First-principles data

Q: What does r²SCAN give for monoclinic Ge₄PdRh₃ [Pm, no. 6]?
A: The unscreened plasma energy of the conduction electrons is 3.57 eV, the smallest principal value of unscreened ħω_p is 1.88 eV, the lowest plasmon energy is 19.61 eV, the absorptance averaged over the solar spectrum in the opaque limit is 50 %, the luminous transmittance of a 10 nm thick film is 20 % and the bandwidth of hyperbolic dispersion is 0.01 eV.

Q: What does r²SCAN+rVV10 give for orthorhombic BiHg₂Rb₂ [Immm, no. 71]?
A: The unscreened plasma energy of the conduction electrons is 3.75 eV, the smallest principal value of unscreened ħω_p is 0.42 eV, the lowest plasmon energy is 7.10 eV, the absorptance averaged over the solar spectrum in the opaque limit is 56 %, the luminous transmittance of a 10 nm thick film is 28 % and the bandwidth of hyperbolic dispersion is 1.82 eV.

Task: estimate the r²SCAN result for Ca2PdSi [Amm2].
Answer: unscreened plasma energy of the conduction electrons 3.85 eV, smallest principal value of unscreened ħω_p 2.10 eV, lowest plasmon energy 11.88 eV, −ε1/ε2 at 633 nm 0.14 and absorptance averaged over the solar spectrum in the opaque limit 49 %

Q: What does r²SCAN give for orthorhombic Al₂Sc₃Zn₉ [Immm, no. 71]?
A: The unscreened plasma energy of the conduction electrons is 4.25 eV, the smallest principal value of unscreened ħω_p is 3.81 eV, the lowest plasmon energy is 13.74 eV, the −ε1/ε2 at 633 nm is 0.16, the absorptance averaged over the solar spectrum in the opaque limit is 39 % and the luminous transmittance of a 10 nm thick film is 24 %.